Simulation summary

According to LAK, NaCl-type SnSe has a volume of the unit cell of 235.9 Å³, a number of atoms in the cell of 8 and a volume per atom of 29.49 Å³.